{"compound": "tetragonal spinel NbZnLiO4", "method": "r2SCAN meta-GGA", "remark": "signs depend on the cell's orientation", "clamped-ion electro-optic coefficient r41 [pm/V]": 0.00}
{"compound": "3R-MoSeS", "method": "r2SCAN and r2SCAN+rVV10", "remark": "signs depend on the cell's orientation", "clamped-ion electro-optic coefficient r33 [pm/V]": -3.17, "clamped-ion electro-optic coefficient r22 [pm/V]": 0.02, "clamped-ion electro-optic coefficient r13 [pm/V]": 0.02, "clamped-ion electro-optic coefficient r51 [pm/V]": 0.04}
{"compound": "C4H8ClLiO2", "space_group": "P212121, #19", "method": "r2SCAN and r2SCAN+rVV10", "remark": "signs depend on the cell's orientation", "clamped-ion electro-optic coefficient r63 [pm/V]": -0.02, "clamped-ion electro-optic coefficient r52 [pm/V]": -0.02, "clamped-ion electro-optic coefficient r41 [pm/V]": -0.02}
{"compound": "δ-GaSe", "space_group": "P63mc", "method": "r2SCAN and r2SCAN+rVV10", "remark": "signs depend on the cell's orientation", "clamped-ion electro-optic coefficient r33 [pm/V]": 0.10, "clamped-ion electro-optic coefficient r51 [pm/V]": 0.06, "clamped-ion electro-optic coefficient r13 [pm/V]": 0.05}